Simulation summary

formula & symmetry & functional & result \\
\hline
Ba5Ru2O10 & C222_1, No. 20 & r²SCAN and HSE06 & elastic constant C11 120 GPa; elastic constant C12 53.8 GPa; elastic constant C13 61.1 GPa; elastic constant C22 113 GPa; elastic constant C23 60.3 GPa; elastic constant C33 214 GPa \\
La2Ag2Al & C2/m, No. 12 & r2SCAN & elastic constant C44 15.8 GPa; elastic constant C55 12.0 GPa; elastic constant C66 9.6 GPa; elastic constant C15 -2.3 GPa; elastic constant C25 1.7 GPa; elastic constant C35 0.6 GPa \\
MnTaNbO6 & P21212 & r²SCAN+U & elastic constant C44 62.3 GPa; elastic constant C55 76.7 GPa; elastic constant C66 82.7 GPa \\
YScRuIr & F-43m, No. 216 & r2SCAN & elastic constant C11 252 GPa; elastic constant C12 94.7 GPa; elastic constant C44 58.7 GPa \\